Computed values

With r²SCAN+rVV10, we obtain for AlSbSe4 (space group C2/m) (at 300 K) a force from third-order IFCs as % of that from second-order IFCs at classical thermal displacements of 18, a percent of heat-carrying phonon scattering due to four-phonon processes of 5 and a 100 × κ_C/(κ_P + κ_C) of 1.
With r²SCAN + spin-orbit coupling, we obtain for holes in the valence band of ordered W0.75Mo0.25S2 (space group P-6m2) (remark: The undoped crystal's own electrons and holes change the coefficient by 10 μV/K or more up to 10¹⁸ per cm³ at 900 K, and the second set's often at heavier doping and lower temperature too. Those values hang on the gap, and on giving electrons and holes the same relaxation time. r2SCAN usually makes a gap too narrow) a thermopower at 900 K for a doping level of 1e+18 cm⁻³ of 463 uV/K, a thermopower at 900 K for a doping level of 1e+19 cm⁻³ of 392 uV/K, a thermopower at 900 K for a doping level of 1e+20 cm⁻³ of 206 uV/K and a thermopower at 900 K for a doping level of 1e+21 cm⁻³ of 89 uV/K.
Calculations on C30H24N4 (space group P-1) with r²SCAN+rVV10 yield an electron density-of-states effective mass of 12 m0, an effective density of states in the conduction band at room temperature of 1.1e+21 cm^-3, an energy separation between the two lowest conduction bands of 0.30 eV, an effective mass (holes) of 2.4 m0, a density-of-states mass m_d* for holes of 3.7 m0 and an effective valence band density of states (300 K) of 1.8e+20 cm^-3.
Calculations on nitrogen incorporated on the oxygen sublattice in U2Tl7NaO10 (space group P1) with r²SCAN, against HSE06's band edges yield an E_C − E_D of 1.99 eV, a defect acceptor level above the valence band edge of 0.71 eV and a trap depth of the deepest defect level, relative to the nearest band edge of 0.71 eV.